## tetragonal SrYNO (P4/mmm)
DFT (r2SCAN) results
unit cell volume (4 atoms): 63.59 Å³

## NbS2 (P63/mmc)
SCAN+rVV10 results
volume of the unit cell: 231.4 Å³
number of formula units Z: 4